| Compound | Symmetry | Case | Theory | Directionally averaged tensile surface stress [N/m] |
|---|---|---|---|---|
| Ti3NbN4 | Pm-3m | (110) surface, ending in half a plane of Ti2N2 over TiNbN2 | r²SCAN | 2.7 |
| Al4Zr5 | P6_3/mcm, No. 193 | (10-10) surface, Al termination above Zr | r²SCAN | 1.4 |
| tetragonal OPt | - | (110) surface, a half-occupied layer of O termination above Pt | r²SCAN | 2.0 |
| L12 ZrAl3 | Pm-3m | (110) surface, ending in half a plane of Al over ZrAl | r²SCAN | 1.2 |
| YCoGe | Pnma | (001) surface, ending in Y over Ge | r²SCAN | 0.4 |
| CuP15 | P-1 | (1-10) surface, ending in 2 P over P | r2SCAN+rVV10 | -0.3 |
| LiSi3Sr2 | Fddd, No. 70 | (010) surface, Li (out of LiSi2) termination above Si, 2 Si (out of LiSi2), 4 Sr, LiSi2, Si, Si, LiSi2 and 4 Sr | r²SCAN | 0.4 |
| FeB2 | Pnma | (110) surface, ending in B over FeB | r²SCAN | 2.1 |
| GeRh2Zn | Fm-3m, No. 225 | (110) surface, GeRh2Zn termination above GeRh2Zn | r²SCAN | 4.7 |
| In3Mg5 | Fmmm, No. 69 | (110) surface, In3Mg5 termination above In3Mg5 | r²SCAN | 1.3 |
| TiO2-II | Pbcn | (010) surface, ending in 2 O over Ti | r²SCAN | 2.0 |
| C14 HfAl2 | P63/mmc | (10-11) surface, ending in half a plane of Al over 2 Al | r²SCAN | 2.4 |
| NPV3 | Cmcm, No. 63 | (130) surface, P termination above V | r²SCAN | 3.2 |
| HfMgZn4 | P6/mmm, No. 191 | (10-10) surface, 2 Zn termination above MgHf | r²SCAN | 1.6 |
| Zr5CuSn3 | P63/mcm | (10-10) surface, ending in Sn over Zr | r²SCAN | 2.8 |
| In6S7 | P2_1/m, No. 11 | (10-2) surface, In termination above 2 S | r²SCAN | 0.4 |
| BCo2 | Pnma, No. 62 | (210) surface, B termination above Co | r²SCAN | 3.3 |
| CuF11NaZr2 | P-1, No. 2 | (010) surface, a half-occupied layer of CuF2 termination above F | r²SCAN | 0.2 |
| YAl | Cmcm | (110) surface, ending in Y over Al | r²SCAN | -0.5 |
| V3C2 | R-3c | (10-10) surface, ending in V3C2 over V3C2 | r²SCAN | 0.4 |
| PdSiY | Pmmn, No. 59 | (010) surface, a half-occupied layer of Y termination above Pd, Si, Pd, Si, 2 Y, Si, Pd, Si, Pd and 2 Y | r²SCAN | 1.2 |
| TiO(SO4)·H2O | P2_12_12_1, No. 19 | (001) surface, O termination above OH | r²SCAN | 0.8 |
| FeO6Sr2U | P2_1/c, No. 14 | (001) surface, a half-occupied layer of Sr2O2 termination above 2 O | r2SCAN+U | 1.3 |
| In2NTi2 | R-3m, No. 166 | (10-11) surface, a half-occupied layer of N termination above Ti | r²SCAN | 0.6 |